Simulation summary

Formula, Space group, System, Theory, Calculated Kane energy of the transition across the least direct gap [eV]
Cs8Mg32Sb3As21, "P4/mmm, no. 123", "gap: HSE06, wavelength: 589, thickness: 500", DFT (r2SCAN), 0.21